First-principles data

Q: What does Boltzmann equation in r2SCAN+U, with Cr's mass set to 69.7 give for CoCrB2O6 (R-3) (temperature: 300, mass of: Cr, mass: 69.7)?
A: The mean width of the phonons, as a share of their frequency, at 300 K by the Boltzmann equation in r2SCAN+U, with one element's mass changed is 0.64 %, the share of the lattice thermal conductivity that is tunnelling between modes at 300 K by the Boltzmann equation in r2SCAN+U, with one element's mass changed is 0.64 %, the share of the heat-carrying phonons' scattering that is by four-phonon collisions at 300 K by the Boltzmann equation in r2SCAN+U, with one element's mass changed is 2.1 % and the free path beyond which half of the heat is carried at 300 K by the Boltzmann equation in r2SCAN+U, with one element's mass changed is 89.4 nm.

Task: estimate the GW (G₀W₀@r2SCAN) result for VBa2O4 (I4/mmm).
Answer: theoretical least direct gap 1.89 eV, theoretical band gap with spin-orbit coupling 1.68 eV, quasiparticle weight at valence top 0.70 and quasiparticle weight at conduction bottom 0.71

Q: What does Stillinger-Weber (force field) give for Zn2Hg3Te5 (Imm2) (remark: without LO-TO splitting)?
A: The highest zone-center phonon frequency is 259 cm⁻¹.

Q: What does PBEsol give for Ga2Y2Ge2N (I4/mmm) (lattice fixed to that of Y2Sc2Ge2N)?
A: The density of states within about 0.2 eV of the Fermi level is 0.386 states/eV per atom.

Task: estimate the r2SCAN + spin-orbit coupling result for SnI2 (C2/m).
Answer: undoped carriers of each sign (900 K) 3.1e+15 per cm³

Q: What does AMSET without the carriers' screening of phonons (r2SCAN's bands fitted to HSE06's, with spin-orbit coupling) give for Mg5Te4S (I-4) (temperature: 600, bands: hse06, carriers: electrons, doping: 19)?
A: The mobility of electrons at 600 K by AMSET is 74 cm²/(V s), the mobility of electrons at 600 K by AMSET along the second-best axis is 74 cm²/(V s), the share of polar phonons in the pure crystal's scattering of electrons at 600 K is 95 %, the rate at which polar phonons scatter electrons in the pure crystal at 600 K is 102.8 per ps, the mobility with 10¹⁹ electrons per cm³ at 600 K by AMSET is 53 cm²/(V s) and the conductivity with 10¹⁹ electrons per cm³ at 600 K by AMSET is 85 S/cm.

Task: estimate the r2SCAN result for Pt3LaGe2 (C2/m).
Answer: states at Fermi level with spin-orbit coupling 0.51 per eV per atom

Task: estimate the vdW-DF2 result for FeCo4ZnGa2 (P4/mmm).
Answer: density of states within about 0.4 eV of the Fermi level 0.613 states/eV per atom, spin polarisation near the Fermi level -0.38 % and largest spin moment on one atom 2.587 μB